Simulation summary

We ran DFT-PBEsol on Bi at the Zn position (site 2 of 6) in rhombohedral CdZn6S7 (#160) (1 in 18) and found that its substitution energy is 3.0 eV. We ran r2SCAN + spin-orbit coupling on tetragonal arsenic(V) oxide and found that its valence spin splitting is 0.00 meV and its conduction spin splitting is 0.00 meV. We ran r2SCAN, of the electrons alone, at long wavelengths on WO3 (P21/c) and found that its birefringence is 0.302 and its refractive index is 2.313. As measured, WO3 (amorphous) has a refractive index of 2.5 (film, at 500 nm, effective index, CVD at 200 C on Si(111), as-deposited, possibly off-stoichiometric, ellipsometry). When a neutral missing S atom in hexagonal NaAuS (#194) (24-atom cell) is calculated with r2SCAN+D3(BJ), the largest spin moment on one atom is 0.000 μB. When orthorhombic MgPd4Au (#65) is calculated with DFT (r2SCAN), the elastic constant (C11) is 194 GPa, the elastic constant (C12) is 133 GPa, the elastic constant (C13) is 130 GPa, the elastic constant (C22) is 194 GPa, the elastic constant (C23) is 142 GPa and the elastic constant (C33) is 188 GPa. When tetragonal Mo2Ru3Ga (#123) is calculated with DFT (r2SCAN), the nearest neighbours (Ru–Ga) is 2.59 Å and the nearest neighbours (Mo–Ru) is 2.66 Å. When Nb2NiPd (P4/mmm) is calculated with DFT (r2SCAN), the interband ε2 (0.5 eV) is 54, the interband ε2 (0.75 eV) is 62, the interband ε2 (1 eV) is 53, the interband ε2 (1.25 eV) is 43, the interband ε2 (1.5 eV) is 33 and the interband ε2 (2 eV) is 20. We ran DFT (r2SCAN) on monoclinic Sr2Pd2Pt (#15) and found that its electrons per atom (filled shells, Pd 4d) is 9.6, its band centre from the Fermi level (filled shells, Pd 4d) is -2.60 eV, its electrons per atom (filled shells, Pt 5d) is 9.4 and its band centre from the Fermi level (filled shells, Pt 5d) is -2.47 eV. We ran r2SCAN+DMFT at 600 K with a fixed double counting, paramagnetic on orthorhombic HfNb2B4 (#71) and found that its paramagnet's gap by DMFT is 0.0 eV, its mass enhancement by DMFT is 1.05 and its instantaneous local moment by DMFT is 1.678 μB. We ran DFT (r2SCAN) on tetragonal Eu4Sb2O (#139) (+0.8% biaxial strain in the (001) plane) and found that its spin polarisation near the Fermi level is 98.51 % and its largest spin moment on one atom is 6.576 μB. We ran DFT-PBEsol on rhombohedral Sn4CdSeTe4 (#160) and found that its formation energy is -0.3 eV/atom. When In3PAs2 (P-3m1) is calculated with PBEsol+D3 (remark: doubtful), the density of states within about 0.2 eV of the Fermi level is 0.466 states/eV per atom. When Fe2NiB (I-4) is calculated with DFT (r2SCAN), the density of states within about 0.4 eV of the Fermi level is 0.641 states/eV per atom, the spin polarisation near the Fermi level is -50.28 % and the largest spin moment on one atom is 2.751 μB. We ran DFT (r2SCAN) on monoclinic ScAu (#11) (remark: metallic, and in good metals electrons carry most of the heat) and found that its bulk over shear modulus is 3.82, its longitudinal sound speed is 3.69 km/s, its transverse sound speed is 1.63 km/s, its mean sound speed is 1.84 km/s, its Debye temperature is 202 K and its minimum lattice thermal conductivity is 0.53 W/(m K). When rhombohedral Ni3VSb2(PO4)6 (#146) is calculated with hybrid DFT (HSE06), the sizes of the largest moments within atomic spheres (Ni) is 1.76 μB, the sizes of the largest moments within atomic spheres (Sb) is 0.15 μB and the sizes of the largest moments within atomic spheres (O) is 0.11 μB. We ran DFT (r2SCAN) on rhombohedral LiSbN2 (#166) and found that its formation energy is -0.1 eV/atom.